When tetragonal ThZn4Ga3 (space group P4/mmm, no. 123) is calculated with r2SCAN, the colour CIELAB (L*) is 80, the colour CIELAB (a*) is -1, the colour CIELAB (b*) is -5 and the colour CIELAB (C*) is 5.
When a disordered solid solution of AlxB1−xN (x = 0.633) (space group P6_3mc, no. 186) is calculated with r2SCAN, the mean nearest neighbour distances (Al–N) is 1.86 Å and the mean nearest neighbour distances (B–N) is 1.65 Å.